Computed values

Within DFT (r2SCAN), ScZrNiCu (Amm2) is found to have a DOS at the Fermi level of 0.73 per eV per atom. Within DFT (r2SCAN), La3Ga2Si3 (Cmcm) is found to have a DOS at the Fermi level of 0.45 per eV per atom. Within DFT (r2SCAN), Ag2Au2Zn7 (Imm2) is found to have a DOS at the Fermi level of 0.21 per eV per atom. TiPt7Ge2 (I4/mmm) was studied in DFT (r2SCAN), where its DOS at the Fermi level equals 0.32 per eV per atom. Within DFT (r2SCAN), ScTiCo4 (F-43m) is found to have a DOS at the Fermi level of 0.88 per eV per atom. YSc12Al3 (P4/mmm) was studied in DFT (r2SCAN), where its DOS at the Fermi level equals 0.89 per eV per atom. Within DFT (r2SCAN), LaPt2Al2 (P4/nmm) is found to have a DOS at the Fermi level of 0.75 per eV per atom. MgAgAl (Imma) was studied in DFT (r2SCAN), where its DOS at the Fermi level equals 0.21 per eV per atom. Ti6Ir5Pt (C2/m) was studied in DFT (r2SCAN), where its DOS at the Fermi level equals 0.58 per eV per atom. YMg8Ag4 (I4/mmm) was studied in DFT (r2SCAN), where its DOS at the Fermi level equals 0.47 per eV per atom. ordered Hf0.8Ti0.2Rh (P4/mmm) was studied in DFT (r2SCAN), where its DOS at the Fermi level equals 0.88 per eV per atom. Within DFT (r2SCAN), Y3Ga7Al2 (Cmmm) is found to have a DOS at the Fermi level of 0.29 per eV per atom. Y2Hf4Al3N3 (C2/c) was studied in DFT (r2SCAN), where its DOS at the Fermi level equals 0.38 per eV per atom. Within DFT (r2SCAN), ScAg2Sn (Pmmn) is found to have a DOS at the Fermi level of 0.39 per eV per atom. Hf7Pt3 (P63mc) was studied in DFT (r2SCAN), where its DOS at the Fermi level equals 0.90 per eV per atom. Within DFT (r2SCAN), BaNiTiS3 (Cmcm) is found to have a DOS at the Fermi level of 0.23 per eV per atom.